{"formula": "LaMn2Sn2", "sg": "I4/mmm", "xc": "PET-OMat-S (machine-learned potential)", "formation energy [eV atom⁻¹]": -0.2}
{"formula": "Tl2ZrW3O12", "sg": "R-3m", "xc": "r2SCAN meta-GGA", "number of electrons in occupied 5d states per W atom": 3.0, "centre of gravity of the occupied W 5d states with respect to the top of the valence band [eV]": -4.11, "number of electrons in occupied 2p states per O atom": 4.8, "centre of gravity of the occupied O 2p states with respect to the top of the valence band [eV]": -2.20}
{"formula": "FeCo6Cu", "sg": "Fm-3m", "xc": "r2SCAN meta-GGA", "cell volume per atom [Å³ per atom]": 11}
{"formula": "Sr2RuO5", "sg": "Pnma", "xc": "HSE06 hybrid DFT", "calculated VBM–CBM gap [eV]": 1.5}
{"formula": "Bi2WO6", "sg": "Pca21", "case": "at 300 K", "xc": "r2SCAN meta-GGA", "median group velocity v_g of the heat carriers in the direction of maximum thermal conductivity [km/s]": 1.6, "median lifetime of phonons carrying heat along the best-conducting direction [ps]": 1.8}
{"formula": "PtGeS2Se", "sg": "C2/m", "case": "V(S) (q = 0) (2-fold site), 30-atom cell", "xc": "r2SCAN+rVV10+SOC", "calculated widest band gap in the vicinity of the Fermi level [eV]": 0.391, "calculated E_gap (HOMO-LUMO) [eV]": 0.315}
{"formula": "Cs2AgYCl6", "sg": "Fm-3m", "xc": "r2SCAN+rVV10", "electron effective mass m_n* (density of states) [m0]": 2.2, "300 K effective density of conduction-band states N_C [cm^-3]": 8.2e+19, "energy offset of the second conduction band from the first [eV]": 0.00, "effective mass of a hole (m*_h) [m0]": 1.2, "hole density-of-states effective mass [m0]": 9.2, "VB effective density of states at 300 K [cm^-3]": 7e+20}
{"formula": "HfZr2Pt3Ga3", "sg": "Amm2", "xc": "PET-OMAD-S (machine-learned potential)", "minimum optical phonon frequency ω_min at the Γ point (imaginary modes negative) [cm-1]": 90.29}
{"formula": "MgNbIr2", "sg": "P4/mmm", "xc": "r2SCAN meta-GGA", "interband ε_2 at 3 eV": 17, "interband ε_2 at 5 eV": 13}
{"formula": "Sr3FeNb2O9", "sg": "P-3m1", "xc": "PET-OMat-S (machine-learned potential)", "elastic stiffness c44 [GPa]": 66.57, "ν_H": 0.156, "speed of sound (longitudinal, polycrystalline) [km/s]": 5.623, "v_t (polycrystal) [km/s]": 3.590, "Debye characteristic temperature from elastic data [K]": 497.0}
{"formula": "C10H18MnN2O8", "sg": "P21/c", "xc": "r2SCAN+rVV10", "bulk modulus B_0 [GPa]": 19}
{"formula": "BaRh2F12", "sg": "P-1", "case": "neutral F vacancy (site 5 of 6), 30-atom cell", "xc": "PBE0-1/3", "calculated E_gap (HOMO-LUMO) [eV]": 2.711, "total spin moment per cell [μ_B]": 7, "largest on-site spin moment [μ_B]": 1.184}